DFT results

According to r²SCAN, cubic Mn3GaN (space group Pm-3m) has a magnetisation with non-collinear order allowed of 0.00 T and a stabilization energy of the lowest collinear or noncollinear state relative to the ferromagnet of 181 meV per magnetic atom.
According to GGA-PBEsol, rhombohedral Cd2Zn2S3Se (space group R3m) has a lowest ω_opt(Γ) (< 0 if imaginary) of 35.03 cm-1.
According to r2SCAN with HSE06 band edges, F on O's site in AgAuO2 (space group P21/c) has a zero-phonon line for hole capture in charge state 0 of 1.13 eV, a Franck–Condon relaxation energy on hole trapping by the 0 charge state of 0.58 eV, an avg. phonon energy (h⁺ capture at q = 0) of 15 meV, a lower bound on the HR factor for hole capture at charge 0 of 37.9, a classical hole capture barrier from the configuration coordinate diagram (initial charge 0) of 0.13 eV and an emission peak energy for radiative hole capture in charge state 0 of 0.55 eV.
According to r2SCAN+rVV10, a dirhodium phosphide (110)/dicopper tin trisulfide (010) stack has a minimum distance across the interface d_min of 2.32 angstrom and an interface dipole potential step ΔV of 0.0448 eV.
At the r2SCAN+rVV10 level, glassy ZnO–GeO2–SiO2 (77 mol% ZnO, 13 mol% GeO2, 10 mol% SiO2) (remark: a learned potential made the glass) shows a dens. of 5.12 g/cm3.
At the r²SCAN level, orthorhombic YPdGe3 (space group Cmmm) shows a n(Ge 4p) per atom summed over filled states of 2.8 and a centre of gravity of the occupied Ge 4p states with respect to the Fermi energy of -3.67 eV.
At the r²SCAN level, monoclinic Al2RuO5 (space group C2/c) shows a maximum on-site magnetic moment of 0.94 μ_B, a spontaneous magnetization of 0.00 T and a lowest energy among non-FM spin configurations, referenced to FM of -216 meV per magnetic atom.
At the HSE level, Rb2NbBr5Cl (space group I4mm) shows a theoretical direct gap Eg^dir of 1.53 eV.
At the r2SCAN + SOC level, orthorhombic VNi2Rh5 (space group Fmm2) shows a magneto-crystalline anisotropy energy density K_MCA of 0.38 MJ/m³, a MAE of 0.049 meV per magnetic atom, an anisotropy field of 2.8 T, a magnetic hardness parameter √(K/(μ₀M_s²)) of 2.00, a theoretical limit of the magnetic energy product (BH)_max of 24 kJ/m³ and a spin magnetization μ₀M of 0.34 T.
According to r²SCAN, CuPN2 (space group I-42d) (-2.4% biaxial strain in the (110) plane, other dimensions held) (remark: without LO-TO splitting) has a top zone-centre optical mode of 1066 cm-1.
At the r²SCAN level, ZrNb2Ge2 (space group P4/mbm) shows a magnitude of the Nb quadrupole coupling constant of 16.8 MHz, a highest-frequency Nb NQR line of 2.79 MHz, an electric field gradient Vzz at Ge of 5.53 ×10²¹ V/m², an EFG asymmetry parameter η at the Ge site of 0.80, a magnitude of the Ge quadrupole coupling constant of 26.2 MHz and a highest-frequency Ge NQR line of 4.14 MHz.
At the PBEsol+DMFT at 600 K with U = 10 eV level, Fe3O4 (space group Imma) (u: 10.0, double counting: following, bands: pbesol, kelvin: 600) shows a spectral weight on magnetic ions normalised to the total at the poorer edge of the DMFT energy gap, assigned 0 if there is no gap or a broad band sets it of 0.00 %.
According to r²SCAN, migration of the Cl_O–Va_O pair in β-Ga2O3 (1+ charge state) (remark: this method missed its lab check) has a migration energy along the [0 1 0] direction of 3.76 eV.
According to r2SCAN+rVV10, glassy In2O3-Ga2O3-ZnO (molar ratio 31:27.8:41.3) (remark: a learned potential made the glass; this method failed its lab check; its conductivities tend to be low) has a 100 K thermal conductivity by the Allen-Feldman (AF) method of 0.444 W m-1 K-1, a 150 K thermal conductivity by the Allen-Feldman (AF) method of 0.581 W m-1 K-1, a 200 K thermal conductivity by the Allen-Feldman (AF) method of 0.674 W m-1 K-1, a 250 K thermal conductivity by the Allen-Feldman (AF) method of 0.738 W m-1 K-1, a 400 K thermal conductivity by the Allen-Feldman (AF) method of 0.836 W m-1 K-1 and a 500 K thermal conductivity by the Allen-Feldman (AF) method of 0.866 W m-1 K-1.
According to r²SCAN, Ge_i diffusion in ZnO (4+ charge state) (remark: In r2SCAN a form with the displaced host atom further from the guest, or the host further rearranged, lies up to 0.5 eV below the lowest compact form) has a migration barrier in the (0 0 1) plane of 1.57 eV and an upper limit on E_mig for 3D diffusion of 1.68 eV.
According to r²SCAN, SnSi3 (space group C2) has an atomic volume of 24.8 A^3/atom.